Within HSE06 hybrid DFT, interstitial H in CdSbS2Cl in Pnma is found to have a charge-state transition level (+/-) referenced to the VBM of 1.79 eV and a charge-state transition level (+/-) under the CBM of 0.61 eV.
Within HSE06 hybrid DFT, $\mathrm{N_{O}}$–$\mathrm{V_{Mg}}$ in B1 MgO (remark: N_O–v_Mg(+3) can rearrange into a lower defect; N_O–v_Mg can rearrange into a lower defect) is found to have a charge-state transition level (3+/+) referenced to the VBM of 1.01 eV and a charge-state transition level (3+/+) under the CBM of 5.53 eV.
Within r²SCAN with HSE06 band edges, the $\mathrm{Nb_{Mo}}$ defect in majindeite (Mg$_2$Mo$_3$O$_8$) is found to have a charge-state transition level (+/0) referenced to the VBM of 1.05 eV, a charge-state transition level (+/0) under the CBM of 1.94 eV, a charge-state transition level (0/-) referenced to the VBM of 1.81 eV and a charge-state transition level (0/-) under the CBM of 1.17 eV.
Zr on La's site in delafossite LaCuO2 in R-3m was studied in DD-RSH-CAM, where its charge-state transition level (+/-) referenced to the VBM equals 4.15 eV and its charge-state transition level (+/-) under the CBM equals 0.61 eV.
Within DD-RSH-CAM, the $\mathrm{Bi_{i}}$ defect in monoclinic Bi$_2$O$_{11}$Te$_4$ is found to have a charge-state transition level (5+/4+) referenced to the VBM of 1.03 eV, a charge-state transition level (5+/4+) under the CBM of 3.80 eV, a charge-state transition level (4+/3+) referenced to the VBM of 1.55 eV, a charge-state transition level (4+/3+) under the CBM of 3.28 eV, a charge-state transition level (3+/-) referenced to the VBM of 2.88 eV and a charge-state transition level (3+/-) under the CBM of 1.95 eV.
Pb on Bi's site in BiInTe2 in R3m was studied in HSE06 hybrid DFT (remark: The perfect crystal gains by a distortion that a defect or a carrier set off in another calculation, so it is probably unstable at 0 K, and these numbers are for the undistorted form), where its charge-state transition level (0/-) referenced to the VBM equals 0.00 eV and its charge-state transition level (0/-) under the CBM equals 0.15 eV.
The $\mathrm{Y_{i}}$ defect in xenotime O$_4$PY in I4$_1$/amd, No. 141 was studied in HSE06 hybrid DFT, where its charge-state transition level (3+/+) referenced to the VBM equals 4.06 eV, its charge-state transition level (3+/+) under the CBM equals 3.76 eV, its charge-state transition level (+/-) referenced to the VBM equals 5.33 eV, its charge-state transition level (+/-) under the CBM equals 2.50 eV and its charge-state transition level (-/3-) referenced to the VBM equals 6.38 eV.
The $\mathrm{V_{As}}$ defect in As$_4$Ba$_2$Sr in Fdd2, No. 43 (Wyck. 16b, frac. coords. 0.09 0.33 1.0) was studied in DD-RSH-CAM (remark: further charges may be stable), where its charge-state transition level (+/0) referenced to the VBM equals 1.23 eV and its charge-state transition level (+/0) under the CBM equals 0.02 eV.
Within r²SCAN with HSE06 band edges, F vacancy in LiTiF5 in C2/c (site 8f at 0.03 0.26 0.46) (remark: further charges may be stable; Its formation energy is below zero at every Fermi level, so either the crystal takes up this defect in bulk, or a competing phase that would limit it isn't listed) is found to have a charge-state transition level (+/0) referenced to the VBM of 3.75 eV and a charge-state transition level (+/0) under the CBM of 2.62 eV.
Within HSE06 hybrid DFT, the $\mathrm{V_{O}}$ defect in Ba$_4$Ga$_2$O$_7$ in P2$_1$/c, No. 14 (crystallographic site 4e, x/a = 0.01, y/b = 0.66, z/c = 0.18) (remark: further charges may be stable) is found to have a charge-state transition level (2+/0) referenced to the VBM of 3.18 eV and a charge-state transition level (2+/0) under the CBM of 1.86 eV.
Within r²SCAN+rVV10 with HSE06 band edges, the $\mathrm{H_{i}}$ defect in CdCsErTe$_3$ in Cmcm, No. 63 (remark: further charges may be stable; 4f levels left out) is found to have a charge-state transition level (+/-) referenced to the VBM of 0.94 eV and a charge-state transition level (+/-) under the CBM of 1.26 eV.
Te on Ga's site in amorphous Ga2O3 (mean over sites) was studied in HSE06 hybrid DFT (remark: this method failed its lab check; a learned potential made the glass; often metastable), where its charge-state transition level (+/0) referenced to the VBM equals 4.12 eV and its charge-state transition level (+/0) under the CBM equals -0.37 eV.
$\mathrm{C_{O}}$–$\mathrm{Hf_{In}}$ in bixbyite In$_2$O$_3$ in Ia$\bar{3}$, No. 206 was studied in r2SCAN meta-GGA (remark: C_O–Hf_In(+7) may not be converged; the host may rearrange around C_O–Hf_In(+5); C_O–Hf_In(+5) may not be converged), where its charge-state transition level (7+/5+) referenced to the VBM equals 0.13 eV.
Within r²SCAN+rVV10 with HSE06 band edges, Se on P's site in AgP15 in P-1 (site 2i at 0.37 0.55 0.63) is found to have a charge-state transition level (+/0) referenced to the VBM of 1.11 eV, a charge-state transition level (+/0) under the CBM of 0.54 eV, a charge-state transition level (0/-) referenced to the VBM of 1.24 eV and a charge-state transition level (0/-) under the CBM of 0.41 eV.
Within HSE06 hybrid DFT, $\mathrm{Al_{Si}}$–$\mathrm{Ti_{Si}}$ in β-N$_4$Si$_3$ is found to have a charge-state transition level (0/-) referenced to the VBM of 0.55 eV, a charge-state transition level (0/-) under the CBM of 5.23 eV, a charge-state transition level (-/2-) referenced to the VBM of 4.31 eV and a charge-state transition level (-/2-) under the CBM of 1.47 eV.
The $\mathrm{Sn_{As}}$ defect in AgAs$_3$K$_2$Se$_6$ in P2$_1$/c, No. 14 (crystallographic site 4e, x/a = 0.39, y/b = 0.17, z/c = 0.51) was studied in HSE06 hybrid DFT, where its charge-state transition level (+/0) referenced to the VBM equals 0.32 eV, its charge-state transition level (+/0) under the CBM equals 1.82 eV, its charge-state transition level (0/-) referenced to the VBM equals 0.71 eV and its charge-state transition level (0/-) under the CBM equals 1.43 eV.
Within HSE06 hybrid DFT, $\mathrm{Ga_{Zn}}$–$\mathrm{H_{i}}$ in GaInO$_4$Zn in P2/m, No. 10 (compositionally ordered alloy) (remark: at or just beyond a band edge in HSE06) is found to have a charge-state transition level (2+/0) referenced to the VBM of 3.15 eV and a charge-state transition level (2+/0) under the CBM of -0.17 eV.
Within DD-RSH-CAM, the $\mathrm{Fe_{Be}}$ defect in α-BeI$_2$ in Ibam, No. 72 is found to have a charge-state transition level (+/0) referenced to the VBM of 0.61 eV, a charge-state transition level (+/0) under the CBM of 5.28 eV, a charge-state transition level (0/-) referenced to the VBM of 5.29 eV and a charge-state transition level (0/-) under the CBM of 0.59 eV.
The $\mathrm{Sb_{Ge}}$ defect in Ag$_2$GeS$_3$ in Cmc2$_1$, No. 36 was studied in r²SCAN with HSE06 band edges, where its charge-state transition level (+/0) referenced to the VBM equals 0.63 eV, its charge-state transition level (+/0) under the CBM equals 1.01 eV, its charge-state transition level (0/-) referenced to the VBM equals 1.00 eV and its charge-state transition level (0/-) under the CBM equals 0.63 eV.
Interstitial Li in SbP5O14 in Pnma was studied in HSE06 hybrid DFT (remark: further charges may be stable), where its charge-state transition level (+/0) referenced to the VBM equals 5.10 eV and its charge-state transition level (+/0) under the CBM equals 1.23 eV.
The $\mathrm{Br_{Se}}$ defect in Pd$_3$Rb$_2$Se$_4$ in Fddd, No. 70 was studied in HSE06 hybrid DFT (remark: further charges may be stable), where its charge-state transition level (+/0) referenced to the VBM equals 1.11 eV and its charge-state transition level (+/0) under the CBM equals 0.52 eV.
N vacancy in GaAl7N8 in Cm (site 4b at 0.15 0.25 0.17) was studied in HSE06 hybrid DFT (remark: further charges may be stable), where its charge-state transition level (-/2-) referenced to the VBM equals 5.17 eV and its charge-state transition level (-/2-) under the CBM equals 0.06 eV.
Within HSE06 hybrid DFT, the $\mathrm{Fe_{Zr}}$ defect in tetragonal O$_2$Zr is found to have a charge-state transition level (4+/3+) referenced to the VBM of 0.34 eV, a charge-state transition level (4+/3+) under the CBM of 5.38 eV, a charge-state transition level (3+/-) referenced to the VBM of 0.94 eV, a charge-state transition level (3+/-) under the CBM of 4.79 eV, a charge-state transition level (-/2-) referenced to the VBM of 3.41 eV and a charge-state transition level (-/2-) under the CBM of 2.31 eV.
Within HSE06 hybrid DFT, the $\mathrm{N_{S}}$ defect in S$_3$SeSi$_2$ in Cm, No. 8 (site at 0.62 0 0.32, multiplicity 2, Wyckoff letter a) (remark: further charges may be stable) is found to have a charge-state transition level (0/-) referenced to the VBM of 1.16 eV and a charge-state transition level (0/-) under the CBM of 2.33 eV.